We ran HSE06 hybrid DFT on CH8GaN (#15) and found that its theoretical minimum direct band gap is 6.42 eV and its theoretical band gap including spin-orbit coupling is 6.41 eV. We ran r²SCAN+rVV10 on La3ScSr3Te8 (#166) (remark: metallic, and in good metals electrons carry most of the heat) and found that its bulk modulus divided by modulus of rigidity is 1.82, its speed of sound (longitudinal) is 3.68 km s⁻¹, its shear wave velocity is 2.07 km s⁻¹, its average acoustic velocity is 2.30 km s⁻¹, its T_D is 207 K and its glass limit of κ_lat is 0.40 W/m-K.